Calculated properties

According to r2SCAN meta-GGA, Ba$_6$Ag$_2$In (space group No. 71) has a volume of 44.5 Å³/atom. At the r2SCAN meta-GGA level, a (010)-oriented surface of Mg2PbN (space group Cmcm) shows a surface energy of 0.38 J/m2. At the r2SCAN meta-GGA level, Ba$_3$Sr$_2$InAl$_5$ (space group No. 187) shows a magnetisation of 0.020 T and a spin polarisation at Fermi level of -14 %. At the r2SCAN+rVV10 level, Hg$_3$ZrS$_2$Cl$_6$ (space group No. 164) shows a band centre from the valence band top (filled shells, Cl 3p) of -1.64 eV. At the r2SCAN meta-GGA level, SrOsO3 (space group Pnma) shows a mean Bader basin volume (Sr) of 15.2 Å³, a mean Bader basin volume (Os) of 11.6 Å³ and a mean Bader basin volume (O) of 11.6 Å³. At the r2SCAN meta-GGA level, La2GaSi3 (space group Imm2) shows a colour CIELAB (L*) of 76, a colour CIELAB (a*) of 1, a colour CIELAB (b*) of 4 and a colour CIELAB (C*) of 4. At the r2SCAN+rVV10 level, a (010)-oriented Au$_4$InSb$_3$ surface (space group No. 65) shows a surface energy of 0.65 J/m2. According to r2SCAN meta-GGA, Hf2FeCu (space group Fm-3m) has a states at the Fermi level of 0.66 per eV per atom. According to r2SCAN+rVV10, Sr$_4$SnSe$_5$ (space group No. 79) has a field gradient Vzz (Sr) of -0.56 ×10²¹ V/m², a field gradient's asymmetry (Sr) of 0.78, a quadrupole coupling size (Sr) of 4.09 MHz, a highest NQR line (Sr) of 0.647 MHz, a field gradient Vzz (Sn) of -11.7 ×10²¹ V/m² and a field gradient's asymmetry (Sn) of 0.00. At the r2SCAN meta-GGA level, a (11$\bar{2}$0)-oriented Ga$_2$Al$_3$As$_2$Sb$_3$ surface (space group No. 160) (6.3 Å film) shows a mean distance to the nearest neighbour of 2.547 Å, a distance between the film's outermost nuclei of 4.931 Å and a shortest distance between two atoms of 2.420 Å. At the r2SCAN+U level, a (210)-oriented TiGeVO$_6$ surface (space group No. 102) (outermost layer 3 O, subsurface TiGeV, from the bulk band edges) shows a surface ionization energy of 7.04 eV. At the r2SCAN+rVV10 level, amorphous Te-Ge-As (36 at.% Ge and 18 at.% As, balance Te) (remark: a learned potential made the glass; this method failed its lab check; its conductivities tend to be low) shows a Allen-Feldman thermal conductivity (100 K) of 0.140 W/(m K), a Allen-Feldman thermal conductivity (150 K) of 0.147 W/(m K), a Allen-Feldman thermal conductivity (200 K) of 0.149 W/(m K), a Allen-Feldman thermal conductivity (250 K) of 0.151 W/(m K), a Allen-Feldman thermal conductivity (400 K) of 0.152 W/(m K) and a Allen-Feldman thermal conductivity (500 K) of 0.152 W/(m K). At the r2SCAN+rVV10 level, C$_8$H$_{10}$CoN$_4$O$_6$S$_2$ (space group No. 2) shows a mean phonon frequency (Co) of 166 cm-1, a mean phonon frequency (C) of 915 cm-1, a mean phonon frequency (O) of 469 cm-1, a mean phonon frequency (N) of 770 cm-1, a mean phonon frequency (H) of 1688 cm-1 and a mean phonon frequency (S) of 266 cm-1. According to EAM (force field), Ta3W5 (space group Im-3m) has a volume of 16.5 Å³/atom. At the TM level, a 2D sheet of ZrSnS$_4$ (space group No. 15) (2 layers) shows a surface ionization energy of 6.78 eV. According to r2SCAN meta-GGA, HfNi$_{15}$Sb$_4$ (space group No. 123) has a volume of 12.6 Å³/atom. According to r2SCAN meta-GGA, CaY2Mg5 (space group I4/mmm) has a nearest neighbours (Ca–Mg) of 3.24 Å, a nearest neighbours (Mg–Mg) of 3.24 Å and a nearest neighbours (Y–Mg) of 3.24 Å. According to r2SCAN+rVV10, a (101)-oriented surface of SrZnBi2 (space group I4/mmm) (terminated by a half layer of Bi, with Bi and Zn beneath) has a work function of 3.81 eV. At the r2SCAN+rVV10 level, HgV$_4$Te$_8$ (space group No. 216) shows an electrons per atom (filled shells, Te 5p) of 4.4 and a band centre from the Fermi level (filled shells, Te 5p) of -3.02 eV. According to r2SCAN with HSE06 band edges, Ni on Zn's site in Hg2ZnS3 (space group Cmc21) (remark: further charges may be stable) has a unpaired electrons (charge +1) of 3 and a unpaired electrons (charge 0) of 2. At the r2SCAN meta-GGA level, ZrRh7 (space group Fm-3m) shows a field gradient Vzz (Zr) of 0.00 ×10²¹ V/m². According to r2SCAN+rVV10, C$_4$H$_4$N$_4$O$_2$Zn (space group No. 14) has a formation energy of -0.33 eV/atom. At the r2SCAN meta-GGA level, TiNbMoRh (space group No. 99) shows a mean Bader basin volume (Ti) of 10.1 Å³, a mean Bader basin volume (Nb) of 14.2 Å³, a mean Bader basin volume (Mo) of 18.7 Å³ and a mean Bader basin volume (Rh) of 20.1 Å³. At the DFT (PBEsol) level, NaMg3ZnPAs2 (space group Pmm2) shows a lowest optical phonon at the zone centre (negative if imaginary) of -30.86 cm⁻¹. At the r2SCAN meta-GGA level, HfPdAuZn (space group No. 216) shows a reflectance (450 nm) of 35 %, a reflectance (550 nm) of 34 %, a reflectance (633 nm) of 64 % and a reflectance (650 nm) of 68 %. At the r2SCAN meta-GGA level, ZnInCrSe$_4$ (space group No. 74) (at 600 K) shows a lattice thermal conductivity (a) of 2.5 W/(m K), a lattice thermal conductivity (b) of 2.1 W/(m K) and a lattice thermal conductivity (c) of 2.3 W/(m K). According to r2SCAN + spin-orbit coupling, electrons in K2NaAlP2 (space group Ibam) has a Seebeck coefficient at 600 K (doping 1e+18 per cm³) of -590 μV/K, a Seebeck coefficient at 600 K (doping 1e+19 per cm³) of -393 μV/K, a Seebeck coefficient at 600 K (doping 1e+20 per cm³) of -205 μV/K and a Seebeck coefficient at 600 K (doping 1e+21 per cm³) of -77 μV/K. At the r2SCAN meta-GGA level, LiBeP (space group No. 129) shows a highest mode slope of 6.5 cm-1/GPa, a highest mode Gruneisen parameter of 0.65, a least Gruneisen parameter of modes from 50 cm-1 of 0.42 and a bulk modulus of 64 GPa. At the r2SCAN with HSE06 band edges level, N vacancy in wurtzite AlN (space group P63mc) (in the growth that favours it most) shows a formation energy with Fermi level at valence band top (charge +3) of -2.91 eV, a formation energy with Fermi level at valence band top (charge +2) of -2.06 eV, a formation energy with Fermi level at valence band top (charge +1) of -1.01 eV, a formation energy with Fermi level at valence band top (charge 0) of 3.26 eV, a formation energy with Fermi level at valence band top (charge -1) of 8.22 eV and a formation energy with Fermi level at valence band top (charge -2) of 13.65 eV. At the r2SCAN+rVV10 level, tetragonal Si$_3$Ge(112) [diamond structure (110)] on a perovskite YScO$_3$(100) substrate shows a work of separation of 1.88 J/m², a shortest distance across of 1.72 Å and an interface dipole of 1.79 eV. At the r2SCAN meta-GGA level, CsNdP4O12 (space group P21) shows a largest longitudinal e of 0.10 C/m², a largest longitudinal d of 1.6 pC/N, a largest shear d of 4.0 pC/N, a size of hydrostatic d of 0.4 pC/N, a largest longitudinal g of 29.3 mV m/N and a largest thickness coupling k2 of 0.2 %. According to r2SCAN meta-GGA, ThNiAs$_2$ (space group No. 129) (remark: the crystal is unstable) has an energy given off on taking up solid Mg of 1.58 eV per Mg atom.